| Formula | Space group | System | Functional | Result |
|---|---|---|---|---|
| ScAu3Al2 | P63/mmc | - | r2SCAN | density of states at the Fermi energy 0.27 per eV per atom |
| HgNp2I6 | P-31m | - | HSE06 | calculated direct gap Eg^dir 2.47 eV |
| Ba7I2Br12 | P-6 | - | r2SCAN+rVV10 | E_above_hull 22 meV atom⁻¹; cohesive energy Ec 4.21 eV atom⁻¹; volumetric mass density 4.88 g cm⁻³; SOC-corrected formation energy -2.477 eV atom⁻¹ |
| CaAgZnF₆ | P4₂nm, no. 102 | - | r2SCAN | E_above_hull 75 meV atom⁻¹; cohesive energy Ec 3.95 eV atom⁻¹; volumetric mass density 4.35 g cm⁻³ |
| Sr9Cu2Zn4O14 | C2/m | Sr on Zn's site, site 4i at 0.4 0 0.46, in the growth that favours it most | r2SCAN with HSE06 band edges | ΔHf (EF = E_VBM + Eg/2) 1.49 eV |
| Ag₂PbInBr₈ | P2/m, no. 10 | - | r2SCAN+rVV10 | local magnetic moment on Ag 0.12 μ_B |
| Tl₂Cu₂US₄ | C2/m, no. 12 | - | r2SCAN | volume per atom 22.8 Å3/atom |
| ZnS (101̄0) (P6₃mc) [4H polytype]/SrS₂ (100) (I4/mcm) heterojunction | - | - | r2SCAN+rVV10 with HSE06 band edges | ΔEv (film relative to the substrate) -1.37 eV; ΔEc (film relative to the substrate) -0.307 eV |
| Co2IrNi | P4/mmm | - | LDA | mean density of states in a window of roughly ±0.2 eV centred on EF 1.409 states/eV per atom; ⟨vF⟩ 2.812 10⁵ m/s; spin polarization around the Fermi energy -5.16 %; largest atomic spin magnetic moment 1.359 μ_B |
| Sr2Cu2CoO2Se2 | I4/mmm | (101) surface, ending in Se over Cu and, on the other side, ending in CoO over Se | r2SCAN | mean surface excess energy per unit area 0.84 J/m2; height of occupied surface states above the valence-band maximum (VBM) 0.35 eV; mean tensile surface stress averaged over in-plane directions 0.9 N/m |
| tetragonal CaTiO₃ | - | electrons in the conduction band | HSE06 with spin–orbit coupling | peak thermoelectric power factor per relaxation time at 300 K 29 ×10¹⁰ W/(m K² s); peak thermoelectric power factor per relaxation time at 600 K 66 ×10¹⁰ W/(m K² s); peak thermoelectric power factor per relaxation time at 900 K 100 ×10¹⁰ W/(m K² s) |
| TaNiIrPt | I-4m2 | - | r2SCAN | density of states at the Fermi level with spin-orbit coupling 0.66 per eV per atom; cohesive energy per atom with spin-orbit coupling (SOC) 6.51 eV atom⁻¹ |
| chalcopyrite BeGeAs₂ | - | Li-for-Be substitution (LiBe), at the allowed chemical potentials that minimize its formation energy | r2SCAN with HSE06 band edges | charge-state 0 formation energy (EF at the VB maximum) 1.23 eV; charge-state -1 formation energy (EF at the VB maximum) 1.26 eV |
| icosahedral boron arsenide (B₆As) | - | (011̄2) face, slab: large | the study of adsorption in HSE06+D4 (starting from r2SCAN's structures) | O adsorption energy (HSE06+D4) 0.44 eV; S adsorption energy (HSE06+D4) -1.80 eV; ΔE_O* − ΔE_S* at the HSE06-D4 level 2.247 eV |
| Ba₃Bi₂ZnO₉ | P3̄m1, no. 164 | - | r2SCAN | density of states at the Fermi level with spin-orbit coupling 0.07 per eV per atom |
| NiPtO₃ | P2₁/c, no. 14 | - | r2SCAN+U | volumetric mass density 9.88 g cm⁻³; decomposition energy (negative if stable) 33 meV atom⁻¹ |